Calculated properties

BiAl(BO3)2 (R-3) was studied in r2SCAN, harmonic, at constant volume, where its harmonic heat capacity at 298 K by r2SCAN equals 155 J/(mol K). Within r2SCAN+D4, harmonic, at constant volume, ScOBr (Pmmn, No. 59) is found to have a harmonic heat capacity at 298 K by r2SCAN of 62.7 J/(mol K). Within r2SCAN+rVV10, harmonic, at constant volume, Ba3Sr4O7 (R-3m, No. 166) is found to have a harmonic heat capacity at 298 K by r2SCAN of 319 J/(mol K). Within r2SCAN, harmonic, at constant volume, Hf2Ni9Ge (P4/mmm, No. 123) is found to have a harmonic heat capacity at 298 K by r2SCAN of 280 J/(mol K). Within r2SCAN+rVV10, harmonic, at constant volume, BeTe (Pnma, No. 62) is found to have a harmonic heat capacity at 298 K by r2SCAN of 41.6 J/(mol K). Within r2SCAN+rVV10, harmonic, at constant volume, CaZnSe2 (Pmn21, No. 31) is found to have a harmonic heat capacity at 298 K by r2SCAN of 95.2 J/(mol K). Li2MgH4 (Pbam) was studied in r2SCAN+rVV10, harmonic, at constant volume, where its harmonic heat capacity at 298 K by r2SCAN equals 88.9 J/(mol K). Within r2SCAN, harmonic, at constant volume, SrHfP2 (R-3m, No. 166) is found to have a harmonic heat capacity at 298 K by r2SCAN of 92.0 J/(mol K). Ca2Pd4As3 (I-4m2, No. 119) was studied in r2SCAN, harmonic, at constant volume, where its harmonic heat capacity at 298 K by r2SCAN equals 214.2 J/(mol K). Within r2SCAN, harmonic, at constant volume, Sc3AlC4 (Immm) is found to have a harmonic heat capacity at 298 K by r2SCAN of 143.2 J/(mol K). Ta3W2B12 (R-3m, No. 166) was studied in r2SCAN, harmonic, at constant volume, where its harmonic heat capacity at 298 K by r2SCAN equals 262 J/(mol K). Zr2SnGe3 (Pmma, No. 51) was studied in r2SCAN, harmonic, at constant volume, where its harmonic heat capacity at 298 K by r2SCAN equals 142.2 J/(mol K).